2H-CuGaO2 (space group P63/mmc) | GGA-PBE | conventional cell volume 92.66 Å³ | number of formula units Z 2
Sr11Re4O24 (space group I41/a) | r²SCAN | conventional cell volume 2201 Å³ | number of formula units Z 4